Calculated properties

- ClO2F7 (space group C2, No. 5): BSE on r2SCAN linear dichroism in O K-edge XAS 10.897 Mb, BSE core-exciton binding energy of the first O K-edge peak 7.5 eV